Calculated properties

Formula & Space group & Method & Result \\
\hline
intermetallic Zn₃Bi₂ & Pn3̄m, No. 224 & SevenNet-0 (machine-learned potential) & unit cell volume 291.9 Å³; number of atoms in the cell 10 \\
barium magnesium bismuth arsenide Ba₂Mg₄Bi₃As & Cm, No. 8 & DFT (LDA) & unit cell volume (20 atoms) 612.5 Å³ \\